[r²SCAN] TiMoCo2 (space group Cmmm): volume of the conventional unit cell = 101.7 Å³, number of atoms in the cell = 8
[DFT-LDA] Hf2Si (space group I4/mcm): volume of the unit cell (Z = 4) = 213.0 Å³, volume per atom = 17.75 Å³
[GGA-PBE] HfZrSiGeO8 (space group I-4): cell volume V = 248.8 Å³, number of formula units Z = 2
[PET-OMAD-S (machine-learned potential)] Cd3HgZn2S6 (space group Cm): cell volume V = 549.0 Å³, number of formula units Z = 2